1. BaB4O7 (No. 31): r²SCAN B0 169 GPa